crystal & symmetry & theory & remark & result \\
\hline
Mn2O3(OH) & C2/m & r²SCAN+U & - & unit cell volume (28 atoms) 288.1 Å³; volume per atom 10.29 Å³ \\
Ti3In & Pmmn & PBEsol & - & volume of the conventional unit cell (8 atoms) 139.9 Å³ \\
KAg2VS4 & P2 & r²SCAN+rVV10 & - & unit cell volume 207.9 Å³; number of formula units Z 1 \\
AlVO4 & Fd-3m & PBEsol & - & unit cell volume (Z = 8) 528.8 Å³ \\
Mn2PCl & Cm & PBE & - & conventional cell volume 150.1 Å³; number of formula units Z 2 \\
CH4N2Te & Pnma & HSE06+D3 & - & conventional cell volume (Z = 4) 452.8 Å³ \\
K3ReH6 & Fm-3m & r²SCAN+rVV10 & - & conventional cell volume (40 atoms) 609.2 Å³ \\
zinc-blende gallium(III) arsenide & F-43m & PET-OMat-S (machine-learned potential) & - & volume of the conventional unit cell (Z = 4) 190.6 Å³; volume per atom 23.82 Å³ \\
InGa2AlAs2P2 & P2 & vdW-DF3-opt1 & - & cell volume 183.0 Å³; number of formula units Z 1; volume per atom 22.87 Å³ \\
GeSnS4 & I-4 & LDA & doubtful: it relaxed to a cell whose proportions differ from the given one's by over 8% & unit-cell volume (12 atoms) 283.0 Å³ \\
V8Rh & I4/mmm & PBEsol & - & cell volume V 232.6 Å³; number of atoms in the cell 18 \\
IrCuAl4 & R-3m & PBEsol & - & cell volume (hexagonal axes) 292.8 Å³; number of formula units Z 3 \\
Au6MgCu7 & Amm2 & PET-MAD-S 1.6 (machine-learned potential) & - & cell volume (28 atoms) 408.1 Å³ \\
MgCuF4 & P21/c & PBE0 & - & cell volume V (Z = 2) 135.3 Å³; volume per atom 11.28 Å³ \\
WPt3 & P4/mmm & r2SCAN & - & unit cell volume (Z = 1) 61.21 Å³ \\
Ru4Au5 & I4/mmm & MACE-MPA-0 (machine-learned potential) & - & cell volume (18 atoms) 291.7 Å³ \\
zirconium germanate & P21/c & rigid-ion Morse (force field) & - & unit cell volume 132.2 Å³; number of atoms in the cell 12 \\
Ni2O(PO4) & I41/amd & r²SCAN+U & - & unit cell volume 334.1 Å³; number of atoms in the cell 32 \\
SrIr4P3 & P4/mmm & r2SCAN & doubtful & unit-cell volume 135.7 Å³; number of atoms in the cell 8 \\
CaZrRhAl & F-43m & r2SCAN & - & cell volume 293.6 Å³; number of formula units Z 4; volume per atom 18.35 Å³ \\
Co3InSn2 & P6/mmm & r²SCAN+rVV10 & - & conventional cell volume (6 atoms) 101.7 Å³ \\
triclinic copper(II) tungstate & P-1 & HSE06 & - & cell volume V 136.7 Å³; number of atoms in the cell 12 \\
KTlB2Br8 & R-3 & r²SCAN+rVV10 & - & volume of the conventional unit cell (hexagonal axes, Z = 3) 1063 Å³ \\
Ag4SiGeSe2Te4 & Cm & PET-OMAD-S (machine-learned potential) & - & cell volume 670.7 Å³; number of atoms in the cell 24; volume per atom 27.95 Å³ \\
In2SnO2 & P-3 & r²SCAN+rVV10 & - & unit cell volume 1312 Å³; number of formula units Z 15; volume per atom 17.50 Å³ \\
SrCa3S4 & Cmmm & PET-OMat-S (machine-learned potential) & - & cell volume V 392.1 Å³; number of formula units Z 2 \\
Ca2CoPdN & P4/mmm & r2SCAN & - & unit-cell volume 88.20 Å³; number of atoms in the cell 5 \\
CdHgZn2Se4 & Pm & PBEsol & - & cell volume (8 atoms) 202.4 Å³ \\
CaMgGa6B2 & P3m1 & r2SCAN & - & conventional cell volume 166.5 Å³; number of formula units Z 1; volume per atom 16.65 Å³ \\
NaScAs2O7 & C2 & HSE06 & - & conventional cell volume 290.7 Å³; number of formula units Z 2 \\
C12H12EuNaO12 & C2221 & r²SCAN+rVV10 & - & unit cell volume 1552 Å³; number of atoms in the cell 152 \\
Hf2Ni9Al & P4/mmm & r2SCAN & - & conventional cell volume (12 atoms) 144.4 Å³; volume per atom 12.03 Å³ \\